NbMnNi2 (space group I4/mmm) (spins parallel) was studied in DFT (PBEsol), where its lattice constant a equals 3.604 Å, its lattice constant c equals 7.513 Å, its density equals 9.027 g/cm³ and its mean distance to the nearest neighbour equals 2.548 Å.
BaTiGeO5 (space group C2/c) was studied in DFT (r2SCAN), where its hole mass (at 6° from the normal to the bc plane) equals 2.4 m_e, its hole mass (at 6° from c) equals 4.5 m_e and its hole mass (along b) equals 9.8 m_e.
Within DFT (r2SCAN), Gd2ZnO4(001) surface (space group C2/m) (terminated by O over Gd) is found to have a calculated gap at face of 3.30 eV.
Within DFT (r2SCAN), Ba(BF4)3 (space group P63/m) is found to have a states at the Fermi level of 0.73 per eV per atom.
Mobile electrons in Ba3Sr2Si2N6 (space group C2/c) was studied in r²SCAN + spin-orbit coupling, where its highest power factor over relaxation time (300 K) equals 2.9 ×10¹⁰ W/(m K² s) and its highest power factor over relaxation time (600 K) equals 6.7 ×10¹⁰ W/(m K² s).
Within r²SCAN+rVV10, ZrTaTe4 (space group C2/m) (remark: metallic, and in good metals electrons carry most of the heat) is found to have a bulk over shear modulus of 1.37, a longitudinal sound speed of 2.87 km/s, a transverse sound speed of 1.75 km/s, a mean sound speed of 1.93 km/s, a Debye temperature of 187 K and a minimum lattice thermal conductivity of 0.38 W/(m K).
Within r²SCAN with HSE06 band edges, the Li vacancy in Li3SmSb2 (space group P-3m1) (site 1a at 0 0 0, in the growth that favours it most) is found to have a formation energy with Fermi level at valence band top (charge 0) of -0.06 eV and a formation energy with Fermi level at valence band top (charge -1) of -0.05 eV.
Within DFT (r2SCAN), LiGaGeO4 (space group Imma) is found to have a lattice thermal conductivity in its best direction at 300 K by the Boltzmann equation in r2SCAN of 21.22 W/(m K).